When N replacing O in calcite-type InBO<sub>3</sub> is calculated with the study of a defect in HSE06 (on r2SCAN's structures), the defect acceptor charge transition level (CTL) relative to E<sub>V</sub> from the HSE06 hybrid functional is 2.81 eV and the HSE06 ionization energy of the deepest defect level, measured from the nearer band edge is 1.89 eV.